Calculated properties

- Ge–Al0.1875Ga0.8125As0.875P0.125 heterointerface, strained to Ge (110): HSE06+SOC valence band offset ΔEv (positive if lower in Al0.1875Ga0.8125As0.875P0.125) 0.742 eV, calculated band gap of Ge 0.716 eV, calculated band gap of Al0.1875Ga0.8125As0.875P0.125 1.618 eV
- In0.375Al0.5Ga0.125P–Ga0.5In0.5P heterointerface, strained to Ga0.5In0.5P (001): HSE06+SOC valence band offset ΔEv (positive if lower in Ga0.5In0.5P) -0.234 eV, calculated band gap of In0.375Al0.5Ga0.125P 2.109 eV, calculated band gap of Ga0.5In0.5P 1.936 eV
- InSb0.125As0.875–Mg0.3125Zn0.6875Te heterointerface, strained to InAs (110): HSE06+SOC valence band offset ΔEv (positive if lower in Mg0.3125Zn0.6875Te) 0.450 eV, calculated band gap of InSb0.125As0.875 0.151 eV, calculated band gap of Mg0.3125Zn0.6875Te 2.21 eV
- NaSb0.25Nb0.75O3–Ag0.5K0.5NbO3 heterointerface, strained to Ag0.5K0.5NbO3 (001): a dielectric-dependent hybrid+SOC valence band offset ΔEv (positive if lower in Ag0.5K0.5NbO3) -0.428 eV, calculated band gap of NaSb0.25Nb0.75O3 3.437 eV, calculated band gap of Ag0.5K0.5NbO3 2.731 eV
- Ge–GaSb0.3125P0.6875 heterointerface, strained to Ge (110): HSE06+SOC valence band offset ΔEv (positive if lower in GaSb0.3125P0.6875) 0.416 eV, calculated band gap of Ge 0.716 eV, calculated band gap of GaSb0.3125P0.6875 1.48 eV
- Ba0.5Pb0.5Hf0.25Sn0.75O3–KTaO3 heterointerface, strained to KTaO3 (001): a dielectric-dependent hybrid+SOC valence band offset ΔEv (positive if lower in KTaO3) 0.459 eV, calculated band gap of Ba0.5Pb0.5Hf0.25Sn0.75O3 4.274 eV, calculated band gap of KTaO3 3.775 eV
- SrZrO3/Sr0.5Pb0.5ZrO3 on NdScO3(001): a dielectric-dependent hybrid+SOC valence band offset ΔEv (positive if lower in Sr0.5Pb0.5ZrO3) -1.41 eV, calculated band gap of SrZrO3 5.88 eV, calculated band gap of Sr0.5Pb0.5ZrO3 4.09 eV
- PbSn0.5Hf0.5O3–PbSnO3 heterointerface, strained to PbSnO3 (001): a dielectric-dependent hybrid+SOC valence band offset ΔEv (positive if lower in PbSnO3) 0.043 eV, calculated band gap of PbSn0.5Hf0.5O3 3.751 eV, calculated band gap of PbSnO3 3.003 eV
- β-AlGa0.75In0.25O3–β-Ga1.75Al0.25O3 heterointerface, strained to β-Al1.25Ga0.75O3 (−201): a dielectric-dependent hybrid+SOC (remark: this method failed a lab check: barrier for holes) valence band offset ΔEv (positive if lower in β-Ga1.75Al0.25O3) 0.019 eV
- ZnTe0.5S0.5–Ga0.6875In0.3125As heterointerface, strained to Ga0.6875In0.3125As (110): HSE06+SOC valence band offset ΔEv (positive if lower in Ga0.6875In0.3125As) -0.487 eV, calculated band gap of ZnTe0.5S0.5 2.045 eV, calculated band gap of Ga0.6875In0.3125As 0.798 eV
- β-Ga1.25Al0.75O3–β-Al0.25In0.25Ga1.5O3 heterointerface, strained to β-Ga2O3 (001): a dielectric-dependent hybrid+SOC (remark: this method failed a lab check: barrier for holes) valence band offset ΔEv (positive if lower in β-Al0.25In0.25Ga1.5O3) -0.036 eV
- GaAs/In0.4375Al0.5625P on GaAs(001): HSE06+SOC valence band offset ΔEv (positive if lower in In0.4375Al0.5625P) 0.803 eV, calculated band gap of GaAs 1.304 eV, calculated band gap of In0.4375Al0.5625P 2.177 eV